Computed values

InGa2B2As5 [No. 160] (under an applied pressure of 3 GPa) was studied in PBEsol, where its cell volume per atom equals 19.2 Å^3/atom.